Simulation summary

DFT-PBEsol run on HMg₂P (No. 166) finished: unit cell volume (hexagonal axes, Z = 3) = 172.2 Å³
optB88-vdW run on NaLaTi2O6 (P4/mmm) finished: unit cell volume = 118.4 Å³, number of formula units Z = 1
AM05 run on F₆FeLiRb₂ (No. 164) finished: unit cell volume = 159.4 Å³, number of atoms in the cell = 10
DFT-HSE06 run on NbVW2 (Fm-3m) finished: unit cell volume (16 atoms) = 247.4 Å³, volume per atom = 15.46 Å³